At the r2SCAN level, ZrNbB$_{3}$ (Cmcm) shows a unit cell volume of 214.6 Å³ and a number of formula units Z of 4.